Crystal & Symmetry & Method & Remark & Result \\
\hline
V4CaO8 & Cm, no. 8 & r2SCAN+U & - & electrons per atom (filled shells, V 3d) 3.0; band centre from the valence band top (filled shells, V 3d) -3.32 eV; electrons per atom (filled shells, O 2p) 5.0; band centre from the valence band top (filled shells, O 2p) -4.53 eV \\
YCuS2 & Pnma & PBEsol & - & computed smallest direct gap 1.601 eV \\
ferroelectric orthorhombic ZrO2(100) covered by bcc Nb(100) & - & r2SCAN+rVV10 & - & shortest distance across 2.02 Å; interface dipole -0.56 eV \\
ThAg2Ba2Se5 & C2/m, no. 12 & r2SCAN+rVV10 & - & energy of formation -1.65 eV per atom \\
ordered MnS0.8Se0.2 & Cm, no. 8 & SevenNet-0 (machine-learned potential) & not the ground state; without LO-TO splitting & top optical phonon 282 cm⁻¹ \\
AgPbPuCl6 & P42nm & r2SCAN+rVV10 & - & mean electron mass 20.00 electron masses \\
Ca2SrP & R-3m, no. 166 & r2SCAN+rVV10 & - & site moments (Sr) 0.09 μB; site moments (Ca) 0.04 μB; site moments (P) 0.06 μB \\
TiK2TeO6 & Fm-3m, no. 225 & HSE06 & - & computed least direct gap 3.04 eV \\